DFT results

DFT (r2SCAN) gives tetragonal Ba₂Pt₄Sn₃Ge (space group P4̄m2, tetragonal) a bandwidth of hyperbolic dispersion of 0.00 eV and a ⟨ε_2^inter⟩ (800–2500 nm) of 38.
DFT (r2SCAN) predicts that Zr3Mn2Au (space group P4/mmm) has a bandwidth of hyperbolic dispersion of 0.00 eV and a ⟨ε_2^inter⟩ (800–2500 nm) of 31.